Task: estimate the a dielectric-dependent hybrid + spin-orbit coupling result for β-Al0.75Ga1.25O3/β-Al0.5Ga1.5O3 on β-Al0.75Ga1.25O3(010).
Answer: CBM of β-Al0.5Ga1.5O3 relative to β-Al0.75Ga1.25O3 -0.298 eV, calculated energy gap of β-Al0.75Ga1.25O3 5.97 eV and calculated energy gap of β-Al0.5Ga1.5O3 5.62 eV

Q: What does a dielectric-dependent hybrid + spin-orbit coupling give for the BaSnO3–SrZrO3 heterointerface on Ba0.5Pb0.5SnO3(001) (remark: this method failed a lab check: barrier for electrons)?
A: The CBM of SrZrO3 relative to BaSnO3 is 2.78 eV.

Q: What does HSE06 + spin-orbit coupling give for Al0.125Ga0.875P/Al0.5Ga0.5P on Al0.5Ga0.5P(001)?
A: The CBM of Al0.5Ga0.5P relative to Al0.125Ga0.875P is -0.211 eV, the VBM of Al0.125Ga0.875P relative to Al0.5Ga0.5P is 0.231 eV, the calculated energy gap of Al0.125Ga0.875P is 2.213 eV and the calculated energy gap of Al0.5Ga0.5P is 2.233 eV.

Q: What does a dielectric-dependent hybrid + spin-orbit coupling give for the LaAl0.5Y0.5O3–SrZrO3 heterointerface on KTa0.25Nb0.75O3(001) (remark: this method failed a lab check: barrier for electrons)?
A: The CBM of SrZrO3 relative to LaAl0.5Y0.5O3 is -1.26 eV.

Q: What does HSE06 + spin-orbit coupling give for the SiGe (Ge fraction 0.90625)–HgZnS (Hg fraction 0.3125) heterointerface on GaAs(110) (remark: this method failed a lab check: barrier for electrons)?
A: The CBM of Hg0.3125Zn0.6875S relative to Si0.09375Ge0.90625 is -0.435 eV.

Task: estimate the HSE06 + spin-orbit coupling result for the GaAsSb (Sb fraction 0.75)–InAlAs (In fraction 0.5) heterointerface on InP(001).
Answer: CBM of In0.5Al0.5As relative to GaAs0.25Sb0.75 -0.130 eV, VBM of GaAs0.25Sb0.75 relative to In0.5Al0.5As 0.925 eV, calculated energy gap of GaAs0.25Sb0.75 0.634 eV and calculated energy gap of In0.5Al0.5As 1.43 eV

Q: What does HSE06 + spin-orbit coupling give for the AlP–InGaP (In fraction 0.4375) heterointerface on GaAs(001)?
A: The CBM of In0.4375Ga0.5625P relative to AlP is 0.494 eV, the VBM of AlP relative to In0.4375Ga0.5625P is -0.425 eV, the calculated energy gap of AlP is 1.886 eV and the calculated energy gap of In0.4375Ga0.5625P is 1.955 eV.

Task: estimate the HSE06 + spin-orbit coupling result for the InAs–InAlAs (In fraction 0.8125) heterointerface on InAs(001).
Answer: CBM of In0.8125Al0.1875As relative to InAs 0.240 eV, VBM of InAs relative to In0.8125Al0.1875As 0.0493 eV, calculated energy gap of InAs 0.300 eV and calculated energy gap of In0.8125Al0.1875As 0.589 eV

Task: estimate the HSE06 + spin-orbit coupling result for the ZnCdSe (Zn fraction 0.5)–Hg0.25Zn0.5Cd0.25Se heterointerface on InP(001).
Answer: CBM of Hg0.25Zn0.5Cd0.25Se relative to Zn0.5Cd0.5Se -0.355 eV, VBM of Zn0.5Cd0.5Se relative to Hg0.25Zn0.5Cd0.25Se -0.145 eV, calculated energy gap of Zn0.5Cd0.5Se 1.75 eV and calculated energy gap of Hg0.25Zn0.5Cd0.25Se 1.25 eV

Task: estimate the a dielectric-dependent hybrid + spin-orbit coupling result for the β-(Al0.125Ga0.875)2O3–β-Al0.5In0.25Ga1.25O3 heterointerface on β-Al0.5In0.25Ga1.25O3(−201).
Answer: CBM of β-Al0.5In0.25Ga1.25O3 relative to β-(Al0.125Ga0.875)2O3 0.123 eV, calculated energy gap of β-(Al0.125Ga0.875)2O3 5.140 eV and calculated energy gap of β-Al0.5In0.25Ga1.25O3 5.127 eV

Task: estimate the HSE06 + spin-orbit coupling result for the GaAs–SiGe (Ge fraction 0.875) heterointerface on GaAs(110) (remark: this method failed a lab check: barrier for electrons).
Answer: CBM of Si0.125Ge0.875 relative to GaAs -0.038 eV

Q: What does HSE06 + spin-orbit coupling give for the AlSb–AlGaSb (Al fraction 0.625) heterointerface on InAs0.6875Sb0.3125(001)?
A: The CBM of Al0.625Ga0.375Sb relative to AlSb is -0.0342 eV, the VBM of AlSb relative to Al0.625Ga0.375Sb is -0.194 eV, the calculated energy gap of AlSb is 1.44 eV and the calculated energy gap of Al0.625Ga0.375Sb is 1.21 eV.

Q: What does a dielectric-dependent hybrid + spin-orbit coupling give for the La0.5Y0.5LuO3–Ba0.5Pb0.5TiO3 heterointerface on PbSnO3(001) (remark: this method failed a lab check: barrier for electrons)?
A: The CBM of Ba0.5Pb0.5TiO3 relative to La0.5Y0.5LuO3 is -3.516 eV.

Q: What does HSE06 + spin-orbit coupling give for the In0.0625Ga0.9375As0.5625Sb0.4375–AlAs heterointerface on In0.4375Ga0.5625As(001)?
A: The CBM of AlAs relative to In0.0625Ga0.9375As0.5625Sb0.4375 is 0.146 eV, the VBM of In0.0625Ga0.9375As0.5625Sb0.4375 relative to AlAs is 0.880 eV, the calculated energy gap of In0.0625Ga0.9375As0.5625Sb0.4375 is 0.683 eV and the calculated energy gap of AlAs is 1.71 eV.

Q: What does HSE06 + spin-orbit coupling give for the CdMgSe (Cd fraction 0.0625)–ZnSeTe (Te fraction 0.625) heterointerface on InP(001)?
A: The CBM of ZnSe0.375Te0.625 relative to Cd0.0625Mg0.9375Se is 0.011 eV, the VBM of Cd0.0625Mg0.9375Se relative to ZnSe0.375Te0.625 is -1.477 eV, the calculated energy gap of Cd0.0625Mg0.9375Se is 3.323 eV and the calculated energy gap of ZnSe0.375Te0.625 is 1.857 eV.

Q: What does HSE06 + spin-orbit coupling give for the AlP–InGaP (In fraction 0.3125) heterointerface on In0.3125Ga0.6875P(001)?
A: The CBM of In0.3125Ga0.6875P relative to AlP is 0.610 eV, the VBM of AlP relative to In0.3125Ga0.6875P is -0.498 eV, the calculated energy gap of AlP is 2.03 eV and the calculated energy gap of In0.3125Ga0.6875P is 2.14 eV.

Task: estimate the a dielectric-dependent hybrid + spin-orbit coupling result for the LaScO3–Sr0.5Pb0.5TiO3 heterointerface on GdScO3(001) (remark: this method failed a lab check: barrier for electrons).
Answer: CBM of Sr0.5Pb0.5TiO3 relative to LaScO3 -2.715 eV

Task: estimate the HSE06 + spin-orbit coupling result for GaSb/In0.875Al0.125As0.625Sb0.375 on GaSb(001).
Answer: CBM of In0.875Al0.125As0.625Sb0.375 relative to GaSb -0.588 eV, VBM of GaSb relative to In0.875Al0.125As0.625Sb0.375 0.259 eV, calculated energy gap of GaSb 0.589 eV and calculated energy gap of In0.875Al0.125As0.625Sb0.375 0.260 eV

Q: What does HSE06 + spin-orbit coupling give for the HgZnTe (Hg fraction 0.0625)–MgS heterointerface on Zn0.52Cd0.48Se(110)?
A: The CBM of MgS relative to Hg0.0625Zn0.9375Te is -0.295 eV, the VBM of Hg0.0625Zn0.9375Te relative to MgS is 2.52 eV, the calculated energy gap of Hg0.0625Zn0.9375Te is 1.76 eV and the calculated energy gap of MgS is 3.98 eV.

Q: What does HSE06 + spin-orbit coupling give for GaAs0.5625Sb0.4375/AlP on GaAs(001)?
A: The CBM of AlP relative to GaAs0.5625Sb0.4375 is -0.506 eV and the calculated energy gap of AlP is 1.89 eV.

Q: What does a dielectric-dependent hybrid + spin-orbit coupling give for the BaHf0.25Ti0.75O3–PbHf0.25Ti0.75O3 heterointerface on PbHf0.25Ti0.75O3(001) (remark: this method failed a lab check: barrier for electrons)?
A: The CBM of PbHf0.25Ti0.75O3 relative to BaHf0.25Ti0.75O3 is 0.014 eV.

Task: estimate the HSE06 + spin-orbit coupling result for the ZnCdSe (Zn fraction 0.1875)–Zn0.375Cd0.25Mg0.375Se0.875Te0.125 heterointerface on InP(001).
Answer: CBM of Zn0.375Cd0.25Mg0.375Se0.875Te0.125 relative to Zn0.1875Cd0.8125Se 0.626 eV, VBM of Zn0.1875Cd0.8125Se relative to Zn0.375Cd0.25Mg0.375Se0.875Te0.125 -0.0114 eV, calculated energy gap of Zn0.1875Cd0.8125Se 1.46 eV and calculated energy gap of Zn0.375Cd0.25Mg0.375Se0.875Te0.125 2.07 eV